DFT results

| compound | space group | case | method | remark | surface energy per unit area [J m⁻²] |
|---|---|---|---|---|---|
| Ag₂Cr₂O₇ | P1̄ | (010) surface, outermost layer half a plane of O, subsurface O | r²SCAN | - | 0.22 |
| Zn₂SnO₄ | Cmmm | (111) surface, outermost layer 2 O, subsurface Zn | r²SCAN | - | 1.12 |
| Ag₅Sn | C2/m | (100) surface, 9.5 Å film | r²SCAN | - | 0.76 |
| WRhNi₆ | I4/mmm | (100) surface, 9.1 Å film | PBEsol | - | 2.76 |
| Cs2SrCdI6 | I4/m | (110) surface | r2SCAN+rVV10 | - | 0.21 |
| pyrochlore La2Ti2O7 | Fd-3m | (110) surface | r²SCAN | - | 1.38 |
| chalcopyrite MgGeSb₂ | - | (112) surface | r²SCAN | - | 0.49 |
| SrPd2Al | P63/mmc | (10-10) surface, 11.3 Å film | PET-OMAD-S (machine-learned potential) | - | 1.30 |
| SrAcGaTiO6 | P42/mmc | (102) surface | r²SCAN | - | 1.40 |
| Sc₂Ga₃AlN₆ | Cmmm | (010) surface, 19.2 Å film | PET-OMat-S (machine-learned potential) | - | 0.73 |
| Ti₆NbV₇S₂₆ | P3̄ | (101̄0) surface | r²SCAN | - | 0.41 |
| CoGa3 | P42/mnm | (100) surface, ending in half a plane of Ga over CoGa2 | r²SCAN | - | 1.29 |
| Mg₂SiO₄ | Pbam | (011) surface | r²SCAN | - | 1.19 |
| A15 Ti₃Ir | - | (310) surface | r²SCAN | - | 2.29 |
| AlB2-type ZrB₂ | - | (112̄2) surface | r²SCAN | - | 3.07 |
| CaIn₂Ga₂ | I4/mmm | (100) surface, 9.1 Å film | HISS | doubtful: it includes the strain energy of another functional's geometry | 0.58 |